{"formula": "monoclinic C10H16O2", "sg": "P21", "xc": "r²SCAN+rVV10 shifted to the HSE06 gap", "static refractive index n(0)": 1.64, "ε∞": 2.69, "real part of the complex refractive index at 589 nm": 1.66, "zero-frequency electronic birefringence Δn(0)": 0.086, "Δn at 589 nm": 0.097, "νd": 51}